Computed values

According to rMS-RPBEl, cubic RhTi7 (Fm-3m, no. 225) has a unit-cell volume of 534.5 Å³, a number of atoms in the cell of 32 and a volume per atom of 16.70 Å³.

At the GGA-PBE level, tetragonal ZrO2 (P42/nmc, no. 137) shows a volume of the conventional unit cell (Z = 2) of 69.24 Å³ and a volume per atom of 11.54 Å³.

At the MACE-MPA-0+D3(BJ) (machine-learned potential) level, LiInSe2 (P-4m2) shows a cell volume V of 101.7 Å³ and a number of atoms in the cell of 4.

According to r²SCAN, La3SbAs2 (Immm) has a volume of the unit cell (12 atoms) of 379.5 Å³ and a volume per atom of 31.63 Å³.

At the BEEF-vdW level, rhombohedral PdAlO2 (R-3m, no. 166) shows a cell volume V (hexagonal axes, 12 atoms) of 130.0 Å³ and a volume per atom of 10.84 Å³.

At the r²SCAN level, MnPd2 (I4/mmm) shows a unit-cell volume (Z = 2) of 88.62 Å³.

According to r²SCAN, Bi6Mo2TeO18 (P1) has a unit cell volume (54 atoms) of 737.1 Å³ and a volume per atom of 13.65 Å³.

At the GFN1-xTB (tight binding) level, tetragonal Ga3P2As (P-4m2, no. 115) shows a volume of the unit cell (Z = 2) of 275.6 Å³ and a volume per atom of 22.97 Å³.